Computed values

According to r2SCAN, Ru$_2$Cs$_2$OF$_{10}$ in No. 13 has a volume of the unit cell (30 atoms) of 519.3 Å³.

According to MACE-MPA-0 (machine-learned potential), fluorite CdF2 in Fm-3m has a unit cell volume (12 atoms) of 165.7 Å³.

According to PBEsol, Sc5PAs4 in Immm has a volume of the conventional unit cell of 390.3 Å³, a number of formula units Z of 2 and a volume per atom of 19.52 Å³.

At the r2SCAN+D4 level, Al$_2$B$_3$P$_4$As in No. 160 shows a volume of the unit cell (hexagonal axes) of 459.7 Å³ and a number of atoms in the cell of 30.

At the PBEsol level, Ir$_2$CoSi$_6$ in No. 71 shows a volume of the conventional unit cell (Z = 2) of 256.7 Å³.

At the HSE06 level, Ga$_4$ScY$_3$O$_{12}$ in No. 6 shows a volume of the conventional unit cell of 214.3 Å³, a number of atoms in the cell of 20 and a volume per atom of 10.71 Å³.

At the PBEsol level, Al$_2$Ga$_5$YO$_{12}$ in No. 146 shows a cell volume (hexagonal axes) of 597.6 Å³, a number of atoms in the cell of 60 and a volume per atom of 9.960 Å³.

According to LDA, Sn$_2$SSe$_3$ in No. 187 (remark: doubtful: it relaxed to a cell whose proportions differ from the given one's by over 8%) has a unit cell volume of 281.1 Å³ and a number of atoms in the cell of 12.

At the r2SCAN level, ThAc$_2$CaAs$_4$ in No. 123 shows a volume of the conventional unit cell (8 atoms) of 243.3 Å³ and a volume per atom of 30.41 Å³.

According to rVV10, Ga$_8$Se$_5$S$_3$ in No. 156 has a volume of the unit cell of 391.2 Å³ and a number of atoms in the cell of 16.

At the PBE level, In$_3$BaNaP$_4$ in No. 215 shows a volume of the conventional unit cell (Z = 1) of 269.2 Å³ and a volume per atom of 29.91 Å³.

According to rev-vdW-DF2, MnCr$_3$Se$_8$ in No. 166 has a conventional cell volume (hexagonal axes) of 738.8 Å³ and a number of formula units Z of 3.

At the r2SCAN level, ZnHg$_2$Cs$_2$SiSe$_6$ in No. 15 shows a cell volume of 3026 Å³ and a number of atoms in the cell of 96.

According to r2SCAN, Al$_3$GaSb$_2$Bi$_2$ in No. 42 has a volume of the conventional unit cell of 982.4 Å³, a number of formula units Z of 4 and a volume per atom of 30.70 Å³.

At the PBE level, NaCl-type lanthanum monosulfide shows a volume of the unit cell (8 atoms) of 203.1 Å³ and a volume per atom of 25.38 Å³.

At the PBEsol level, V$_{47}$MgN$_{24}$ in No. 8 shows a unit cell volume (144 atoms) of 1469 Å³.

According to r2SCAN, Zr$_2$LaNaO$_6$ in No. 146 has a unit cell volume (hexagonal axes) of 406.2 Å³, a number of atoms in the cell of 30 and a volume per atom of 13.54 Å³.

At the r2SCAN level, Zn$_3$Ni$_2$Ge in No. 227 shows a volume of the unit cell (Z = 16) of 1244 Å³.

According to r2SCAN, MgZn2S2Se in Imm2 has a unit cell volume of 259.5 Å³ and a number of formula units Z of 2.

According to r2SCAN, Ga$_4$LiGeO$_8$ in No. 216 has a unit cell volume of 581.8 Å³ and a number of atoms in the cell of 56.

At the SevenNet-0 (machine-learned potential) level, CuAuRb$_2$O$_4$ in No. 38 shows a cell volume of 343.0 Å³ and a number of atoms in the cell of 16.

At the r2SCAN+U level, Cs$_2$UB$_2$O$_6$ in No. 166 shows a unit cell volume (hexagonal axes) of 559.0 Å³ and a number of formula units Z of 3.

At the GFN1-xTB (tight binding) level, GaInP$_2$ in No. 156 shows a cell volume V of 289.7 Å³ and a number of atoms in the cell of 12.

At the MACE-MPA-0 (machine-learned potential) level, ZnCd$_2$Te$_3$ in No. 44 shows a cell volume V of 411.3 Å³ and a number of formula units Z of 2.